Computed values

Calculations on tetragonal CoNiIn$_6$ (P4/mmm, no. 123) with PET-OMat-S (machine-learned potential) yield a unit cell volume (Z = 1) of 171.8 Å³.

With MS0, we obtain for tetragonal InSe (I4/mmm, no. 139) a volume of the unit cell (Z = 4) of 200.1 Å³.

Calculations on tetragonal TaCrC (P4/nmm, no. 129) with DFT-r2SCAN yield a unit cell volume (Z = 26) of 941.5 Å³ and a volume per atom of 12.07 Å³.

Calculations on orthorhombic FeCo$_{10}$Ni (Pmm2, no. 25) with DFT-PBEsol yield a cell volume V of 125.2 Å³ and a number of formula units Z of 1.

With mBEEF, we obtain for rhombohedral CdSiCl$_6$ (R$\bar{3}$, no. 148) a unit-cell volume (hexagonal axes) of 557.5 Å³, a number of atoms in the cell of 24 and a volume per atom of 23.23 Å³.

With DFT-r2SCAN, we obtain for ScTiO3 (Pmn21) a volume of the conventional unit cell of 195.8 Å³ and a number of atoms in the cell of 20.

Calculations on trigonal SiGe (P$\bar{3}$m1, no. 164) with DFT-PBEsol yield a volume of the conventional unit cell of 85.13 Å³ and a number of formula units Z of 2.

Calculations on trigonal Co$_2$Zn$_2$Ge (P$\bar{3}$m1, no. 164) with PET-OMat-S (machine-learned potential) yield a unit cell volume of 68.99 Å³ and a number of atoms in the cell of 5.

With r2SCAN+rVV10, we obtain for hexagonal SrHgSn (P6$_3$mc, no. 186) a unit cell volume of 171.1 Å³ and a number of atoms in the cell of 6.

Calculations on Pd5Cu3 (Im-3m) with DFT-r2SCAN yield a volume of the conventional unit cell of 220.3 Å³ and a number of atoms in the cell of 16.

With PBE+D3(BJ), we obtain for rhombohedral Bi$_2$Te$_2$Se (R$\bar{3}$m, no. 166) a cell volume (hexagonal axes, Z = 3) of 475.8 Å³ and a volume per atom of 31.72 Å³.

With DFT-r2SCAN, we obtain for monoclinic NaScP$_2$O$_7$ (C2, no. 5) a unit-cell volume of 258.8 Å³, a number of formula units Z of 2 and a volume per atom of 11.76 Å³.